With DFT (r2SCAN), we obtain for recoil-free γ-ray resonance absorption by iridium-193 in cubic ZrIrCu₄ [No. 216] a δ(Ir) relative to metallic Ir of -0.25 mm/s and a quadrupole splitting (QS) at the Ir site of 0.00 mm/s.